Simulation summary

formula	symmetry	theory	result
Sr2CN2F2	P-3m1	PET-MAD-S 1.6 (machine-learned potential)	bulk modulus 69 GPa
WMo	Fd-3m	r2SCAN	intrinsic resistivity at 300 K 6.1 micro-ohm cm
Sc2Cu3Zn8Al6	R-3m	r2SCAN	phonon-limited resistivity at 300 K along the most conductive direction (r2SCAN) 14.94 micro-ohm cm; ρ_max/ρ_min over crystal directions in r2SCAN 1.39; electrical resistivity due to phonon scattering at 77 K, calculated with Ziman's formula and the r2SCAN functional 2.61 micro-ohm cm; r2SCAN relative temperature coefficient of the electron-phonon resistivity, d(ln ρ)/dT, at 300 K 0.372 % per K; electron transport lifetime τtr at 300 K (Drude model, r2SCAN) 19.8 fs; unscreened plasma frequency ωp from the r²SCAN functional 3.67 eV
Fm-3m NaBr(100) on P4/nmm ThOTe(001), fit 2	-	r2SCAN+rVV10	work of separation 0.189 J m⁻²; shortest nearest-neighbor distance across the interface 3.50 angstrom; interface dipole potential -0.0346 eV